{"formula": "antifluorite SnMg₂", "xc": "r2SCAN meta-GGA", "cell volume V [Å³]": 307.5, "number of atoms in the cell": 12}
{"formula": "Sb4O5S5", "sg": "P-1", "xc": "SevenNet-0 (machine-learned potential)", "conventional cell volume (14 atoms) [Å³]": 322.3}
{"formula": "CdSiO₃", "sg": "Pmn2₁", "xc": "DFT (PBE)", "conventional cell volume (10 atoms) [Å³]": 163.0, "volume per atom [Å³]": 16.30}
{"formula": "GaVZr", "sg": "P4/nmm", "xc": "HSE06 hybrid DFT", "cell volume V (6 atoms) [Å³]": 102.6}